Formula & Symmetry & Theory & Result \\
\hline
Fe$_2$Ni$_5$Cu & I4/mmm & r2SCAN & ΔE$_{hull}$ 35 meV per atom; cohesive energy 4.64 eV per atom; density of states at the Fermi level 0.46 per eV per atom; unrenormalised electronic heat capacity coefficient 8.72 mJ/(mol K²); mass per unit volume 8.86 g/cm^3 \\
Sr$_2$NiAsO$_6$ & Fm$\bar{3}$m & r²SCAN+U & ΔE$_{hull}$ 164 meV per atom; density of states at the Fermi level 0.71 per eV per atom; unrenormalised electronic heat capacity coefficient 16.8 mJ/(mol K²); mass per unit volume 5.81 g/cm^3 \\
Zr$_2$TaRu$_3$ & Cmmm & r2SCAN & ΔE$_{hull}$ 30 meV per atom; cohesive energy 6.96 eV per atom; density of states at the Fermi level 0.54 per eV per atom; unrenormalised electronic heat capacity coefficient 7.56 mJ/(mol K²); mass per unit volume 11.04 g/cm^3; heat of formation with spin-orbit effects included -0.596 eV per atom \\